Crystal; Space group; Functional; Result
NbTiMn4; F-43m, No. 216; LDA; total spin moment 0.00 μB per formula unit
Cs2NiGeBr6; R3m, No. 160; r2SCAN; total magnetic moment per formula unit 0.00 μ_B